CaAg8In4 [I4/mmm] / r2SCAN / imaginary dielectric function ε2 (interband only) at 3 eV: 7.3 / imaginary dielectric function ε2 (interband only) at 5 eV: 3.6
La3Pd3Zn8 [Immm] / r2SCAN / imaginary dielectric function ε2 (interband only) at 3 eV: 10 / imaginary dielectric function ε2 (interband only) at 5 eV: 6.5
EuHfRh2 [P4/mmm] / r2SCAN / imaginary dielectric function ε2 (interband only) at 0.5 eV: 79 / imaginary dielectric function ε2 (interband only) at 0.75 eV: 65 / imaginary dielectric function ε2 (interband only) at 1 eV: 41 / imaginary dielectric function ε2 (interband only) at 1.25 eV: 25 / imaginary dielectric function ε2 (interband only) at 1.5 eV: 20 / imaginary dielectric function ε2 (interband only) at 2 eV: 13
Hf9InAl2 [P4/mmm] / r2SCAN / imaginary dielectric function ε2 (interband only) at 3 eV: 15 / imaginary dielectric function ε2 (interband only) at 5 eV: 7.0